Simulation summary

BaPtZnSn2 intermetallic in P4/nmm, Pt/Zn site exchange, charge: 0 by r²SCAN → energy required to interchange two atoms on nearby lattice sites 0.55 eV
MnAs2O4 in P4_2/mbc, 300 K by r2SCAN+U → median phonon mean free path for heat conduction 29 nm, median speed of heat-carrying phonons 2.4 km/s, median lifetime of the phonons responsible for heat conduction 9.6 ps